DFT (r2SCAN) gives Pb3Pa2O8 in I4/mmm a ρ_calc of 9.56 g/cc, a decomposition energy ΔEd (compound minus competing phases) of 34 meV/atom and an E_coh of 6.02 eV per atom. DFT-PBE gives tetragonal Na2BeGeO4 in I-4 a ρ_calc of 3.43 g/cc, a decomposition energy ΔEd (compound minus competing phases) of 13 meV/atom and an E_coh of 4.77 eV per atom. DFT (r2SCAN) gives CaZnSn in F-43m a ρ_calc of 5.04 g/cc, a decomposition energy ΔEd (compound minus competing phases) of 64 meV/atom, an E_coh of 2.80 eV per atom and an electronic DOS g(EF) of 0.11 per eV per atom. r2SCAN+U predicts that tetragonal BaSrCo2O5 in P4/mmm has a ρ_calc of 5.92 g/cc. DFT (r2SCAN) predicts that trigonal Eu2NH2 in P-3m1 has a ρ_calc of 7.14 g/cc, a decomposition energy ΔEd (compound minus competing phases) of 21 meV/atom, an E_coh of 3.61 eV per atom and an electronic DOS g(EF) of 1.24 per eV per atom. DFT (r2SCAN) gives hexagonal Y2Co3In in P63/mmc a ρ_calc of 7.21 g/cc, a decomposition energy ΔEd (compound minus competing phases) of 122 meV/atom, an E_coh of 4.31 eV per atom and an electronic DOS g(EF) of 0.43 per eV per atom. DFT (r2SCAN) predicts that cubic Hf3HgN in Pm-3m has a ρ_calc of 14.41 g/cc, a decomposition energy ΔEd (compound minus competing phases) of 128 meV/atom, an E_coh of 5.67 eV per atom and an electronic DOS g(EF) of 0.59 per eV per atom. DFT (r2SCAN) gives LaMgCu in P-62m a ρ_calc of 5.25 g/cc, a decomposition energy ΔEd (compound minus competing phases) of 9 meV/atom, an E_coh of 3.34 eV per atom and an electronic DOS g(EF) of 0.90 per eV per atom.